With r²SCAN+rVV10, we obtain for glassy Se₈₃Ge₁₇ (remark: a learned potential made the glass) a vibrational entropy S_vib at 300 K of 5.06 k_B per atom and a zero-point energy of 26.8 meV per atom.
Calculations on melt-quenched amorphous Fe₇₃B₁₆Ta₁₁ with DFT (r2SCAN) (remark: a learned potential made the glass) yield a vibrational entropy S_vib at 300 K of 3.25 k_B per atom and a zero-point energy of 45.1 meV per atom.
With r²SCAN+rVV10, we obtain for glassy Si₃₈Ge₃₁Se₃₁ (remark: a learned potential made the glass) a vibrational entropy S_vib at 300 K of 3.73 k_B per atom and a zero-point energy of 40.8 meV per atom.
With r²SCAN+rVV10, we obtain for amorphous Ge44Ag21Te35 (remark: a learned potential made the glass) a vibrational entropy S_vib at 300 K of 5.41 k_B per atom and a zero-point energy of 21.5 meV per atom.
Calculations on melt-quenched amorphous Fe₈₀B₁₅Zr₅ with DFT (r2SCAN) (remark: a learned potential made the glass) yield a vibrational entropy S_vib at 300 K of 3.15 k_B per atom and a zero-point energy of 45.6 meV per atom.
Calculations on glassy HfO₂-SiO₂-Al₂O₃ (23.2 mol% SiO₂ and 10.5 mol% Al₂O₃, balance HfO₂) with r²SCAN+rVV10 (remark: a learned potential made the glass) yield a vibrational entropy S_vib at 300 K of 2.16 k_B per atom and a zero-point energy of 79.2 meV per atom.
With r²SCAN+rVV10, we obtain for glassy HfO₂-Ta₂O₅-Al₂O₃-Sc₂O₃ (20.1 mol% Ta₂O₅, 15.3 mol% Al₂O₃ and 3.5 mol% Sc₂O₃, balance HfO₂) (remark: a learned potential made the glass) a vibrational entropy S_vib at 300 K of 2.26 k_B per atom and a zero-point energy of 73.5 meV per atom.
Calculations on amorphous Sb43Te57 with r²SCAN+rVV10 (remark: a learned potential made the glass) yield a vibrational entropy S_vib at 300 K of 6.10 k_B per atom and a zero-point energy of 16.7 meV per atom.
Calculations on glassy Si₉₂O₈ (ρ = 2.261 g/cm³) with r²SCAN+rVV10 (remark: a learned potential made the glass) yield a vibrational entropy S_vib at 300 K of 2.43 k_B per atom and a zero-point energy of 62.0 meV per atom.
With DFT (r2SCAN), we obtain for melt-quenched amorphous W₆₇Si₃₃ (remark: a learned potential made the glass) a vibrational entropy S_vib at 300 K of 3.79 k_B per atom and a zero-point energy of 38.1 meV per atom.
With r²SCAN+rVV10, we obtain for glassy Si₀.₇₉H₀.₂₁ (ρ = 2.302 g/cm³) (remark: a learned potential made the glass) a vibrational entropy S_vib at 300 K of 2.10 k_B per atom and a zero-point energy of 91.1 meV per atom.
With r²SCAN+rVV10, we obtain for amorphous Al78Hf12Sr10 oxide (remark: a learned potential made the glass) a vibrational entropy S_vib at 300 K of 1.86 k_B per atom and a zero-point energy of 84.5 meV per atom.